{"formula": "YZrZn2", "sg": "Fm-3m", "xc": "HISS", "lowest ω_opt(Γ) (< 0 if imaginary) [cm-1]": 133.4}
{"formula": "AuIn2 on ZnO(0001)", "xc": "r²SCAN with HSE06 band edges", "remark": "this method failed its lab check", "n-type SBH [eV]": -0.39, "p-type SBH [eV]": 2.89}
{"formula": "CaZr(AsO4)2", "sg": "I-4m2, no. 119", "xc": "r²SCAN", "r2SCAN E_g w/o SOC [eV]": 4.49}
{"formula": "hexagonal Ti2AlC(0001) grown on antifluorite beryllium carbide (111)", "xc": "r²SCAN+rVV10", "remark": "this method failed a lab check: work of separation", "interface separation energy [J/m^2]": 3.66}
{"formula": "hexagonal diamond Sn", "case": "Sn-119 Mossbauer data", "xc": "r²SCAN", "δ(Sn) relative to CaSnO3 or SnO2 [mm/s]": 1.98, "Sn quadrupole splitting [mm/s]": -0.08, "electric field gradient (EFG) V_zz at tin nuclei [×10²¹ V/m²]": 0.92, "Sn-site field-gradient asymmetry parameter": 0.00}
{"formula": "Rb2CePuS4 (rubidium cerium plutonium sulfide)", "sg": "P2/m, no. 10", "xc": "r²SCAN+rVV10", "energy separation to the next valence band of the same spin [eV]": 2.14, "magnitude of the VBM offset between spin channels [eV]": 0.54}
{"formula": "intermetallic CoCu4In", "sg": "F-43m, no. 216", "case": "+0.8% biaxial strain in the (001) plane", "xc": "SevenNet-0 (machine-learned potential)", "elastic strain energy [meV atom⁻¹]": 0.560, "average of the two in-plane principal stresses (tension taken as positive) [GPa]": 0.826}
{"formula": "K2RuOs3O12 (potassium ruthenium osmium oxide)", "sg": "C2, no. 5", "case": "Ru-99 Mossbauer data", "xc": "r²SCAN", "Ru isomer shift relative to Ru metal [mm/s]": -0.10, "Mössbauer quadrupole coupling of ruthenium [mm/s]": -0.07, "electric field gradient (EFG) V_zz at ruthenium nuclei [×10²¹ V/m²]": -0.90, "Ru-site field-gradient asymmetry parameter": 0.96}
{"formula": "WRu2Ir", "sg": "Cmcm", "xc": "r²SCAN", "density of states at the Fermi level with spin-orbit coupling [per eV per atom]": 0.65, "spin-orbit-corrected cohesive energy E_coh [eV per atom]": 6.79}
{"formula": "In3Ga5P2As6", "sg": "P1", "case": "Si substituting for In (site 3 of 3), 1 in 6", "xc": "HSE", "remark": "doubtful: it includes the strain energy of another functional's geometry", "substitution energy E_sub [eV]": 1.37}
{"formula": "La6P5S", "sg": "C2/m, no. 12", "case": "V(P)^× (site 2 of 3), 36-atom cell", "xc": "SG4", "D(E) averaged from about 0.4 eV below to about 0.4 eV above E_F [states/eV per atom]": 0.348}
{"formula": "intermetallic Ca4In5Sn2", "sg": "P2/m, no. 10", "xc": "r²SCAN", "optical reflectivity R at 450 nm [%]": 62, "optical reflectivity R at 550 nm [%]": 66, "optical reflectivity R at 633 nm [%]": 68, "optical reflectivity R at 650 nm [%]": 69}
{"formula": "CoTi2Te5 (cobalt titanium telluride)", "sg": "P63/mmc, no. 194", "xc": "r²SCAN+rVV10", "remark": "the magnetic order is undecided", "site magnetic moment (max.) [μ_B]": 0.82, "net magnetization [T]": 0.00, "absolute spin polarisation at the Fermi level [%]": 0.00, "FM stabilisation energy against the most favourable competing order [meV per magnetic atom]": -1}
{"formula": "intermetallic Mn2Fe2Co", "sg": "R3m, no. 160", "xc": "DFT-LDA", "D(E) averaged from about 0.2 eV below to about 0.2 eV above E_F [states/eV per atom]": 1.554}
{"formula": "Zn3MnS4", "sg": "P3m1", "xc": "r²SCAN", "energy separation to the next valence band of the same spin [eV]": 0.04}
{"formula": "Na4Mn2O5 (sodium manganese oxide)", "sg": "Fddd, no. 70", "xc": "r²SCAN+U", "Na-projected ⟨ω_ph⟩ [cm-1]": 228, "Mn-projected ⟨ω_ph⟩ [cm-1]": 285, "O-projected ⟨ω_ph⟩ [cm-1]": 406}